Simulation summary

Gd3Cu3Sb4 in I-43d, no. 220 | DFT-r2SCAN | volume of the conventional unit cell (Z = 4) 889.2 Å³
Zr7Ti2O9 in P-62m, no. 189 | r²SCAN+U | volume of the conventional unit cell (Z = 1) 222.7 Å³
HfTi2Zn3 in P4/mmm, no. 123 | DFT-HSE06 | volume of the conventional unit cell 97.39 Å³ | number of formula units Z 1 | volume per atom 16.23 Å³
Ta2Os in Cmcm | DFT-PBE | volume of the conventional unit cell 201.2 Å³ | number of atoms in the cell 12 | volume per atom 16.77 Å³
Mo2Ir3Si4 in Imm2, no. 44 | DFT-PBEsol | volume of the conventional unit cell 287.5 Å³ | number of formula units Z 2 | volume per atom 15.97 Å³
strontium disulfide (SrS2) in Immm, no. 71 | N12 | volume of the conventional unit cell 155.0 Å³ | number of formula units Z 2 | volume per atom 25.83 Å³
CaRhIr2B2 in Cmmm | DFT-r2SCAN | volume of the conventional unit cell (Z = 2) 158.2 Å³
CaSiH in Cmcm, no. 63 | DFT-r2SCAN | volume of the conventional unit cell (12 atoms) 201.5 Å³
NaAcPdO3 in Immm, no. 71 | DFT-r2SCAN | volume of the conventional unit cell 336.5 Å³ | number of formula units Z 4 | volume per atom 14.02 Å³
aluminum tungstate (Al2W3O12) in Pbcn, no. 60 | revTPSS | volume of the conventional unit cell (Z = 4) 1076 Å³
YZrNbN3 in P2_1/m, no. 11 | DFT-r2SCAN | volume of the conventional unit cell 149.0 Å³ | number of formula units Z 2
CsEuTe2 in P63/mmc | DFT-PBEsol | volume of the conventional unit cell 319.6 Å³ | number of formula units Z 2
SrAgIrGe2 in I-4m2, no. 119 | HSEsol+SOC | volume of the conventional unit cell 195.4 Å³ | number of atoms in the cell 10 | volume per atom 19.54 Å³
Y3ScAl4 in Im-3m, no. 229 | DFT-PBEsol | volume of the conventional unit cell (16 atoms) 346.9 Å³ | volume per atom 21.68 Å³
Sc2Zr3O9 in P-1 | DFT-r2SCAN | volume of the conventional unit cell 324.0 Å³ | number of atoms in the cell 28
LiMnC2O6 in R32, no. 155 | DFT-PBE | volume of the conventional unit cell (hexagonal axes) 304.1 Å³ | number of atoms in the cell 30
YbMgGa in P-62m, no. 189 | DFT-r2SCAN | volume of the conventional unit cell 205.8 Å³ | number of formula units Z 3 | volume per atom 22.87 Å³
Er2CO in C2/c | DFT-r2SCAN | volume of the conventional unit cell (Z = 8) 466.9 Å³
calcium hexafluorosilicate (CaSiF6) in P4_2/mcm, no. 132 | DFT-r2SCAN | volume of the conventional unit cell (Z = 2) 180.6 Å³
cesium uranyl chloride (Cs2UO2Cl4) in C2/m, no. 12 | r²SCAN+SOC | volume of the conventional unit cell (Z = 2) 533.4 Å³ | volume per atom 29.63 Å³
SnTeSe in Pmn21 | PET-OMat-S (machine-learned potential) (remark: doubtful: it relaxed to a cell whose proportions differ from the given one's by over 8%) | volume of the conventional unit cell 201.0 Å³ | number of atoms in the cell 6
In2AlP3 in Imm2, no. 44 | DFT-PBE | volume of the conventional unit cell 292.6 Å³ | number of atoms in the cell 12 | volume per atom 24.38 Å³
CoCu in P6_3/mmc, no. 194 | SevenNet-0 (machine-learned potential) | volume of the conventional unit cell 45.72 Å³ | number of atoms in the cell 4 | volume per atom 11.43 Å³
HfZrTiN3 in P3m1, no. 156 | DFT-PBEsol | volume of the conventional unit cell (6 atoms) 65.20 Å³ | volume per atom 10.87 Å³
VMoPt14 in P4/mmm, no. 123 | DFT-r2SCAN | volume of the conventional unit cell 242.1 Å³ | number of formula units Z 1
TaCo in P4/nmm, no. 129 | DFT-r2SCAN | volume of the conventional unit cell 56.42 Å³ | number of atoms in the cell 4 | volume per atom 14.10 Å³
WCu in P4/nmm, no. 129 | EAM (force field) (remark: doubtful: it relaxed to a cell whose proportions differ from the given one's by over 8%) | volume of the conventional unit cell (4 atoms) 58.18 Å³
SnSi2 in Imma, no. 74 | DFT-PBEsol | volume of the conventional unit cell (12 atoms) 293.1 Å³
HgPF6Br in P1, no. 1 | HSE06+D3 | volume of the conventional unit cell 146.0 Å³ | number of formula units Z 1
Bi4Te5Se in C2/m, no. 12 | r²SCAN+rVV10 | volume of the conventional unit cell 700.0 Å³ | number of formula units Z 2
GaTeSe2 in Pm, no. 6 | r²SCAN+rVV10 | volume of the conventional unit cell (8 atoms) 232.5 Å³
Na4TiS4 in I-42m, no. 121 | DFT-HSE06 | volume of the conventional unit cell 502.2 Å³ | number of formula units Z 2 | volume per atom 27.90 Å³